Simulation summary

1. double perovskite Sr2InTaO6, Ni-on-Ta substitution, in the growth limit that most favours this defect: r2SCAN with HSE06 band edges formation energy at the VBM for charge state +2 0.52 eV, formation energy at the VBM for charge state +1 1.33 eV, formation energy at the VBM for charge state 0 2.16 eV, formation energy at the VBM for charge state -1 3.40 eV, formation energy at the VBM for charge state -2 6.19 eV, formation energy at the VBM for charge state -3 9.23 eV
2. Ge2 S3 Se1 in Cm, monoclinic: r2SCAN+rVV10 distance to the convex hull 42 meV/atom, crystal binding energy relative to isolated atoms 3.68 eV/atom, mass per unit volume 3.32 g/cc